First-principles data

Calculations on NaBO2 (space group I-42d) with HSE yield a calculated Eg of 8.18 eV.

With r²SCAN, we obtain for MnRh₅S (space group P4/mmm) a 11 component of the elastic stiffness tensor in Voigt notation of 318 GPa, a 12 component of the elastic stiffness tensor in Voigt notation of 180 GPa, a 13 component of the elastic stiffness tensor in Voigt notation of 151 GPa, a 33 component of the elastic stiffness tensor in Voigt notation of 355 GPa, a 44 component of the elastic stiffness tensor in Voigt notation of 82.7 GPa and a 66 component of the elastic stiffness tensor in Voigt notation of 151 GPa.

With vdW-DF3-opt1, we obtain for a sheet of VSe2H (space group R3m) (3 layers) an energy of cleavage of 0.34 J/m².

With r2SCAN+rVV10, we obtain for Ca₂CuSi (space group R3m) a (ρλ)_max (worst transport axis) of 36.3 ×10⁻¹⁶ Ω m² and a spin polarization P of the electric current of -12 %.